1. I41/a BaMoO4(001) on Pm-3m SrTiO3(100): r²SCAN+rVV10 with HSE06 band edges valence band offset ΔE_v (positive if lower in SrTiO3) -1.38 eV, conduction band offset ΔE_c (positive if lower in SrTiO3) 0.813 eV
2. CaWO4 (001) [I41/a] with a HfZrO4 (001) [P21] [ferroelectric hafnia (100)] overlayer: r²SCAN+rVV10 with HSE06 band edges valence band offset ΔE_v (positive if lower in CaWO4) 0.303 eV, conduction band offset ΔE_c (positive if lower in CaWO4) 0.442 eV
3. AlGaAs2 (100) [P-4m2] [zincblende (110)] with a RbLuS2 (10-14) [R-3m] overlayer: r²SCAN+rVV10 with HSE06 band edges valence band offset ΔE_v (positive if lower in AlGaAs2) -1.19 eV, conduction band offset ΔE_c (positive if lower in AlGaAs2) 0.29 eV
4. I41/a SrZnF4(112) on P-3m1 La2O3(0001): r²SCAN+rVV10 with HSE06 band edges valence band offset ΔE_v (positive if lower in La2O3) -2.71 eV, conduction band offset ΔE_c (positive if lower in La2O3) -0.33 eV